Q: What does r²SCAN give for cubic Laves phase YbCo₂?
A: The ω_max is 260 cm⁻¹, the average phonon frequency is 141 cm⁻¹, the T_D derived from the average phonon frequency is 271 K, the maximum phonon gap is 0 cm⁻¹, the ZPVE is 26.3 meV/atom and the mass-specific isochoric heat capacity at 298 K is 0.246 J/g·K.